PBEsol run on AuInAg (space group R3̄m) (remark: without LO-TO splitting) finished: highest Γ-point phonon frequency = 153 cm⁻¹
HSE06 run on Li₂YMnSe₄ (space group P2/m) finished: computed energy gap for one spin direction = 2.45 eV